Calculated properties

| crystal | symmetry | method | remark | result |
|---|---|---|---|---|
| Ti<sub>3</sub>Pt<sub>2</sub>Si<sub>4</sub> | #156 | r2SCAN | - | unit-cell volume 149.2 Å³; number of atoms in the cell 9 |
| PbGeBr<sub>4</sub> | #12 | PBE | - | conventional cell volume 375.6 Å³; number of atoms in the cell 12; volume per atom 31.30 Å³ |
| C17H13NO4Ti | P21 | r²SCAN+rVV10 | - | cell volume V 678.2 Å³; number of atoms in the cell 72 |
| ilmenite AgSbO<sub>3</sub> | #148 | MACE-MPA-0 (machine-learned potential) | - | unit cell volume (hexagonal axes, Z = 6) 429.4 Å³ |
| InGaNAs | P3m1 | PBEsol | - | cell volume (4 atoms) 75.19 Å³ |
| half-Heusler LaPtBi | F-43m | PBE | - | unit-cell volume (Z = 4) 338.8 Å³ |
| Ca2BiNbO6 | P4/mmm | PBE | - | unit cell volume (Z = 1) 151.7 Å³ |
| CaTa2NbO6 | Immm | r2SCAN | - | cell volume V 483.2 Å³; number of atoms in the cell 40; volume per atom 12.08 Å³ |
| Th<sub>3</sub>La<sub>2</sub> | #139 | r²SCAN+rVV10 | - | cell volume V 324.7 Å³; number of atoms in the cell 10 |
| LiCoGe2O6 | C2/c | r²SCAN+U | - | volume of the unit cell 400.4 Å³; number of formula units Z 4 |
| Pd<sub>5</sub>TiSi | #123 | r2SCAN | - | cell volume 104.5 Å³; number of formula units Z 1; volume per atom 14.93 Å³ |
| Sn<sub>2</sub>Co | #12 | r2SCAN | - | conventional cell volume 232.7 Å³; number of atoms in the cell 12 |
| Ga<sub>2</sub>Ag<sub>2</sub>Se<sub>3</sub>Te | #156 | PBE+D3(BJ) | - | volume of the conventional unit cell 185.8 Å³; number of formula units Z 1; volume per atom 23.23 Å³ |
| Cd5HgS6 | P3m1 | Stillinger-Weber (force field) | - | cell volume V 298.6 Å³; number of formula units Z 1 |
| Li<sub>2</sub>CsTeCl | #107 | r²SCAN-L | - | unit cell volume 288.0 Å³; number of atoms in the cell 10; volume per atom 28.80 Å³ |
| CrTl<sub>2</sub>KF<sub>6</sub> | #225 | PBE+U | - | volume of the conventional unit cell (Z = 4) 728.0 Å³; volume per atom 18.20 Å³ |
| ordered MgS<sub>0.8</sub>Se<sub>0.2</sub> | #119 | LAK | - | volume of the conventional unit cell (20 atoms) 467.4 Å³ |
| Cu<sub>3</sub>PSeS<sub>3</sub> | #31 | r²SCAN+rVV10 | - | cell volume 282.4 Å³; number of formula units Z 2; volume per atom 17.65 Å³ |
| ZrSnSe4 | P2/m | LDA | - | volume of the unit cell 149.1 Å³; number of formula units Z 1 |
| ScNb2Al | P4/mmm | BEEF-vdW | - | unit cell volume 73.95 Å³; number of formula units Z 1 |
| PbNi<sub>2</sub>Co<sub>2</sub>Ge | #156 | CHGNet 0.3.0 (machine-learned potential) | doubtful: it relaxed to a cell whose proportions differ from the given one's by over 8% | volume of the conventional unit cell (Z = 1) 86.07 Å³; volume per atom 14.35 Å³ |
| VLiC<sub>2</sub>O<sub>6</sub> | #155 | PBE | - | conventional cell volume (hexagonal axes, 30 atoms) 302.1 Å³ |
| Zn<sub>2</sub>IrRu | #166 | r2SCAN | - | conventional cell volume (hexagonal axes, Z = 3) 165.7 Å³; volume per atom 13.81 Å³ |
| Cr<sub>2</sub>PbO<sub>6</sub> | #162 | r2SCAN | - | unit cell volume (9 atoms) 108.6 Å³; volume per atom 12.07 Å³ |